First-principles data

With r²SCAN, we obtain for La₂InGa₃ (Fmmm, orthorhombic) an imaginary dielectric function ε_2 (interband only) at 3 eV of 14 and an imaginary dielectric function ε_2 (interband only) at 5 eV of 8.8.

Calculations on Hf₄Zr₃N₈ (C2/m, monoclinic) with r²SCAN yield an imaginary dielectric function ε_2 (interband only) at 3 eV of 4.5 and an imaginary dielectric function ε_2 (interband only) at 5 eV of 4.4.